thallium mercury tin telluride (Tl2HgSnTe4) in I-42m, tetragonal, light: sun, lifetime: 1, gap: HSE06, bands: semilocal, shift: 0.17 | AMSET (on r2SCAN's bands) (remark: with an input set by hand) | electron mobility (μ_e) of the cell's absorber: 188.1 cm2/V·s | hole mobility μ_p in the solar cell: 26.5 cm2/V·s
S4SeZn5 in P3m1, trigonal | AMSET (on r2SCAN's bands) | electron mobility (μ_e) of the cell's absorber: 307.6 cm2/V·s | hole mobility μ_p in the solar cell: 48.8 cm2/V·s